Calculated properties

Q: What does rev-vdW-DF2 give for AlInB6N6P2 (space group No. 5)?
A: The volume of the conventional unit cell (32 atoms) is 722.1 Å³.

Task: estimate the PET-OMat-S (machine-learned potential) result for Pd3Fe intermetallic (space group No. 59).
Answer: volume of the conventional unit cell (8 atoms) 117.5 Å³

Q: What does PBE+D3(BJ) give for AlB3N4 (space group No. 115)?
A: The volume of the conventional unit cell (8 atoms) is 55.17 Å³.

Q: What does r²SCAN give for cesium lead bromide (CsPbBr3) (space group No. 63)?
A: The volume of the conventional unit cell (20 atoms) is 777.0 Å³.

Task: estimate the MACE-MPA-0 (machine-learned potential) result for SiC (space group No. 40).
Answer: volume of the conventional unit cell 175.7 Å³ and number of atoms in the cell 16

Q: What does r2SCAN+U give for copper nickel oxide (CuNi2O3) (space group No. 63)?
A: The volume of the conventional unit cell (Z = 4) is 226.8 Å³.

Task: estimate the r²SCAN result for aluminum indium gallium antimonide (AlInGa2Sb4) (space group No. 6).
Answer: volume of the conventional unit cell (8 atoms) 244.0 Å³

Q: What does r2SCAN+rVV10 give for AgSiTe2 (space group No. 129)?
A: The volume of the conventional unit cell (8 atoms) is 193.8 Å³ and the volume per atom is 24.23 Å³.

Task: estimate the r2SCAN+rVV10 result for Mg2ZnBi2 intermetallic (space group No. 72).
Answer: volume of the conventional unit cell (20 atoms) 500.4 Å³ and volume per atom 25.02 Å³

Q: What does r2SCAN+SOC give for ScIn3 intermetallic (space group No. 139)?
A: The volume of the conventional unit cell (8 atoms) is 183.4 Å³ and the volume per atom is 22.92 Å³.

Q: What does HSE06+D3 give for (SF6)(SeF6)7 (space group No. 148)?
A: The volume of the conventional unit cell (hexagonal axes, 168 atoms) is 2444 Å³.

Task: estimate the optB88-vdW result for chalcopyrite CuFeS2.
Answer: volume of the conventional unit cell 287.4 Å³, number of atoms in the cell 16 and volume per atom 17.96 Å³

Task: estimate the rev-vdW-DF2 result for SiSe (space group Pnma).
Answer: volume of the conventional unit cell 172.1 Å³ and number of formula units Z 4

Q: What does PBEsol give for ordered In0.25Ga0.75P (space group No. 160)?
A: The volume of the conventional unit cell (hexagonal axes) is 513.4 Å³, the number of atoms in the cell is 24 and the volume per atom is 21.39 Å³.

Task: estimate the PBEsol result for AgTeO3 (space group No. 11).
Answer: volume of the conventional unit cell 271.6 Å³ and number of formula units Z 4

Task: estimate the PBEsol result for CeAu4ZnGa intermetallic (space group No. 119).
Answer: volume of the conventional unit cell (14 atoms) 254.1 Å³

Q: What does r²SCAN give for In3AlPAs3 (space group Pmm2)?
A: The volume of the conventional unit cell is 209.9 Å³ and the number of formula units Z is 1.

Q: What does r2SCAN+rVV10 give for thallium yttrium neptunium sulfide (Tl4YNp3S8) (space group No. 166)?
A: The volume of the conventional unit cell (hexagonal axes, Z = 3) is 1285 Å³ and the volume per atom is 26.78 Å³.

Q: What does PBE give for delta-Al3Pd2?
A: The volume of the conventional unit cell is 81.29 Å³ and the number of formula units Z is 1.

Task: estimate the MACE-MPA-0 (machine-learned potential) result for Zr5C2N3 (space group I4/mmm).
Answer: volume of the conventional unit cell 252.4 Å³, number of atoms in the cell 20 and volume per atom 12.62 Å³

Task: estimate the r2SCAN+rVV10 result for barium aluminum arsenide (Ba3Al2As4) (space group No. 15).
Answer: volume of the conventional unit cell (36 atoms) 1071 Å³

Task: estimate the PBE+U result for calcium lanthanum vanadium oxide (CaLaV2O6) (space group No. 4).
Answer: volume of the conventional unit cell (20 atoms) 237.6 Å³

Task: estimate the MACE-MPA-0 (machine-learned potential) result for Mg2TiGeO6 (space group No. 12).
Answer: volume of the conventional unit cell 194.7 Å³ and number of formula units Z 2

Q: What does PBEsol give for HfGe3O8 (space group No. 3)?
A: The volume of the conventional unit cell is 119.8 Å³ and the number of atoms in the cell is 12.

Task: estimate the r²SCAN result for LiMgHf (space group P4/nmm).
Answer: volume of the conventional unit cell 127.9 Å³, number of formula units Z 2 and volume per atom 21.31 Å³

Task: estimate the PBEsol result for MgCdSe2 (space group Cm).
Answer: volume of the conventional unit cell 433.6 Å³, number of formula units Z 4 and volume per atom 27.10 Å³

Q: What does HSE06 give for Ag2Zn3 intermetallic (space group No. 166)?
A: The volume of the conventional unit cell (hexagonal axes, 15 atoms) is 236.7 Å³.

Task: estimate the PBEsol result for CsScTe2 (space group R-3m).
Answer: volume of the conventional unit cell (hexagonal axes, Z = 3) 412.8 Å³

Task: estimate the PBE+U result for lithium iron zirconium oxide (LiFeZrO4) (space group No. 74).
Answer: volume of the conventional unit cell 338.2 Å³ and number of formula units Z 4

Q: What does PET-OMAD-S (machine-learned potential) give for AgCuAl intermetallic (space group No. 156)?
A: The volume of the conventional unit cell is 43.72 Å³ and the number of atoms in the cell is 3.

Q: What does rev-vdW-DF2 give for lithium chloride (LiCl) (space group No. 139)?
A: The volume of the conventional unit cell is 161.0 Å³ and the number of atoms in the cell is 8.

Q: What does PBEsol give for neighborite (NaMgF3)?
A: The volume of the conventional unit cell is 226.2 Å³ and the number of formula units Z is 4.